Simulation summary

formula	symmetry	method	result
Sr6GeO8	Fm-3m	DFT-r2SCAN	lattice constant a 10.02 Å
PdTl2As2Se6	P-3	r²SCAN+rVV10	computed band gap 0.19 eV